barium sulphate [Pnma, orthorhombic] by DFT (r2SCAN) → electronic permittivity 2.73
copper zinc tin arsenide CuZn₇Sn₈As₁₆ [I4̄, tetragonal] by HSEsol → net moment 0.0 μB/atom
Cs3AgCu2Cl8 [C2/m] by r²SCAN+U+rVV10 → energy of formation -1.4 eV/atom
strontium gallium silicide SrGaSi [P6̄m2, hexagonal] by DFT (r2SCAN) → states at the Fermi level 0.32 per eV per atom
KBS4O14 [Cc] by r²SCAN shifted to the HSE06 gap → refractive index at 589 nm (along b) 1.53, refractive index at 589 nm (at 5° from c) 1.54, refractive index at 589 nm (nearly perpendicular to the bc plane) 1.55
Ba5Sb4O15 [P-3m1] by hybrid DFT (HSE06) → calculated smallest direct gap 0.956 eV
ZnO/Mg0.25Cd0.0625Zn0.6875O on GaN(0001) by HSE06 + SOC (remark: this method failed a lab check: barrier for holes) → hole barrier from the first layer into the second 0.249 eV
Sr2EuSbBr3 [P4/mmm] by hybrid DFT (HSE06) → calculated band gap 1.8 eV
CuInSiTe₄ [I4̄, tetragonal] by hybrid DFT (HSE06) → calculated least direct gap 1.90 eV, calculated band gap with spin-orbit coupling 1.49 eV, calculated least direct gap with spin-orbit coupling 1.61 eV
Zr3RuO [Cmcm] by DFT (r2SCAN) → interband ε2 (0.5 eV) 61, interband ε2 (0.75 eV) 44, interband ε2 (1 eV) 38, interband ε2 (1.25 eV) 28, interband ε2 (1.5 eV) 24, interband ε2 (2 eV) 21
ordered Ga₀.₆Al₀.₄As₀.₂Sb₀.₈ [Imm2, orthorhombic], uniaxial [010] strain of -0.75% by PET-OMat-S (machine-learned potential) → lowest optical phonon at the zone centre (negative if imaginary) 45.12 cm⁻¹
barium lanthanum fluoride Ba₄La₃F₁₇ [P1, triclinic], zirconium incorporated on the lanthanum sublattice, Wyckoff 1a (0.2, 0.89, 0.35), at the chemical potential limit that most favors the defect by r²SCAN with HSE06 band edges → formation energy with Fermi level at valence band top (charge +1) -5.62 eV, formation energy with Fermi level at valence band top (charge 0) 0.77 eV, formation energy with Fermi level at valence band top (charge -2) 15.53 eV, formation energy with Fermi level at valence band top (charge -3) 23.34 eV
Al₈N₇P [Cm, monoclinic] by hybrid DFT (HSE06) → calculated widest gap near the Fermi level 1.399 eV, calculated gap between filled and empty levels 1.399 eV
ordered Cs₂PbCl₂I₀.₅Br₁.₅ [Amm2, orthorhombic] by rSCAN → calculated smallest direct gap 2.905 eV
copper titanium selenide Cu₂TiSe₃ [P2₁/m, monoclinic] by r²SCAN+rVV10 → energy above hull 32 meV/atom, cohesive energy 4.28 eV/atom, density 5.65 g/cm³
barium tin germanide Ba₂Sn₂Ge [C2/m, monoclinic] by DFT (r2SCAN) → colour CIELAB (L*) 74, colour CIELAB (a*) 1, colour CIELAB (b*) -3, colour CIELAB (C*) 3
zinc manganese titanium oxide ZnMnTi₂O₆ [R3, rhombohedral] by r²SCAN+U → energy of formation -2.7 eV/atom
cesium chromium telluride CsCrTe₂ [R3m, rhombohedral] by r²SCAN+rVV10 → sizes of spin moments (with spin-orbit coupling, Cr) 3.26 μB, sizes of spin moments (with spin-orbit coupling, Te) 0.15 μB
LiNbO2 [P63/mmc], +0.8% biaxial strain in the (11-20) plane by DFT (PBEsol) → lowest optical phonon at the zone centre (negative if imaginary) 65.42 cm⁻¹, mean lattice thermal conductivity at 300 K 18.72 W/(m K), lattice thermal conductivity across the c axis at 300 K 25.99 W/(m K), lattice thermal conductivity along the c axis at 300 K 4.169 W/(m K), mean lattice thermal conductivity at 300 K with a single isotope of each element 19.02 W/(m K)
lithium metaplumbate [C2/c, monoclinic] by DFT (r2SCAN) → electrons per atom (filled shells, Pb 6s) 0.9, band centre from the valence band top (filled shells, Pb 6s) -6.49 eV, electrons per atom (filled shells, Pb 6p) 0.9, band centre from the valence band top (filled shells, Pb 6p) -2.97 eV, electrons per atom (filled shells, O 2p) 5.0, band centre from the valence band top (filled shells, O 2p) -1.47 eV
NiRhSe6 [P-1] by hybrid DFT (HSE06) → calculated band gap 1.1 eV
Pr₃Ag₄Sn₄ intermetallic [Immm, orthorhombic] by DFT (r2SCAN) → colour CIELAB (L*) 75, colour CIELAB (a*) 0.00, colour CIELAB (b*) -3, colour CIELAB (C*) 3
Hf2Ti2C3 [C2/m], (001) surface, ending in Ti over C by DFT (r2SCAN) → work function 3.3 eV
ScNiCuZn intermetallic [F4̄3m, cubic] by DFT (PBEsol) → volume 14 Å³/atom